DFT results

Q: What does r2SCAN+rVV10 give for K2AuU2Se6 in C2/m?
A: The Au–Se nearest-neighbor distance is 2.52 Å, the U–Se nearest-neighbor distance is 2.72 Å and the K–Se nearest-neighbor distance is 3.22 Å.

Task: estimate the r2SCAN result for La2MgCoZn in P4/mmm, #123.
Answer: Co–Zn nearest-neighbor distance 2.41 Å, La–Co nearest-neighbor distance 2.61 Å and La–Mg nearest-neighbor distance 3.55 Å

Q: What does r2SCAN+rVV10 give for Ag3ReI2Br6 in C2/m, #12?
A: The Re–Br nearest-neighbor distance is 2.49 Å and the Ag–I nearest-neighbor distance is 2.79 Å.

Q: What does r2SCAN+rVV10 give for Y8Ge3AsTe4 in R-3m?
A: The Y–Ge nearest-neighbor distance is 2.88 Å, the Y–As nearest-neighbor distance is 2.90 Å and the Y–Te nearest-neighbor distance is 3.12 Å.

Task: estimate the r2SCAN+U result for MgV4O4(PO4)4 in P-1, #2.
Answer: P–O nearest-neighbor distance 1.51 Å, V–O nearest-neighbor distance 1.66 Å and Mg–O nearest-neighbor distance 2.00 Å

Q: What does r2SCAN+rVV10 give for Y4Sb2PS in P2/m, #10?
A: The Y–P nearest-neighbor distance is 2.84 Å, the Y–S nearest-neighbor distance is 2.88 Å and the Y–Sb nearest-neighbor distance is 3.01 Å.

Q: What does r2SCAN+rVV10 give for TiAt2 in P-3m1, #164?
A: The Ti–At nearest-neighbor distance is 3.00 Å.

Q: What does r2SCAN give for Ti2PtCu2AuZn2 in P-4m2?
A: The Ti–Cu nearest-neighbor distance is 2.62 Å, the Ti–Pt nearest-neighbor distance is 2.62 Å, the Cu–Zn nearest-neighbor distance is 2.65 Å, the Pt–Zn nearest-neighbor distance is 2.65 Å and the Au–Zn nearest-neighbor distance is 2.66 Å.